Simulation summary

crystal; symmetry; method; remark; result
tetragonal YTe; No. 129; r²SCAN+SOC; -; "volume of the unit cell 117.0 Å³; number of atoms in the cell 4; volume per atom 29.24 Å³"
orthorhombic Pd3Au13; No. 38; r2SCAN meta-GGA; -; volume of the unit cell (Z = 2) 544.3 Å³
tetragonal MgRuO4; No. 88; MACE-MPA-0 (machine-learned potential); -; "volume of the unit cell (24 atoms) 265.1 Å³; volume per atom 11.05 Å³"
Ga3InSb4; Cm; DFT (PBE); -; "volume of the unit cell (16 atoms) 505.2 Å³; volume per atom 31.57 Å³"
rhombohedral FrNS3; No. 160; PET-MAD-S 1.6 (machine-learned potential); -; "volume of the unit cell (hexagonal axes, Z = 3) 455.4 Å³; volume per atom 30.36 Å³"
tetragonal Fe2RuCd3; No. 123; HSEsol; doubtful: the cell isn't fully relaxed; "volume of the unit cell 97.65 Å³; number of formula units Z 1"
trigonal Sc3NiAu2; No. 164; r2SCAN meta-GGA; -; "volume of the unit cell 219.1 Å³; number of atoms in the cell 12; volume per atom 18.26 Å³"
monoclinic MnCoFe2; No. 12; PET-OMat-S (machine-learned potential); -; volume of the unit cell (8 atoms) 88.89 Å³
tetragonal RuPtNi2; No. 119; MACE-MPA-0 (machine-learned potential); -; "volume of the unit cell (8 atoms) 104.1 Å³; volume per atom 13.02 Å³"
W2Re3B2; C2/c; r2SCAN meta-GGA; -; volume of the unit cell (28 atoms) 347.8 Å³
tetragonal La2Pd2PBiO2; No. 99; r2SCAN meta-GGA; -; "volume of the unit cell 158.4 Å³; number of atoms in the cell 8"
Cd6SSe5; C2/m; DFT (PBEsol); -; "volume of the unit cell (Z = 2) 524.1 Å³; volume per atom 21.84 Å³"
BaMn2P2; P-3m1; HSE06 hybrid DFT; doubtful: it relaxed to a cell whose proportions differ from the given one's by over 8%; "volume of the unit cell 121.5 Å³; number of formula units Z 1"
triclinic Zn4SnGeSi2N8; No. 1; PET-OMAD-S (machine-learned potential); -; "volume of the unit cell 180.3 Å³; number of formula units Z 1"
orthorhombic Na3NiO4; No. 31; r²SCAN+U; -; volume of the unit cell (16 atoms) 198.1 Å³
Mg2ScZn; I4/mmm; MACE-MPA-0 (machine-learned potential); -; "volume of the unit cell 329.0 Å³; number of formula units Z 4; volume per atom 20.56 Å³"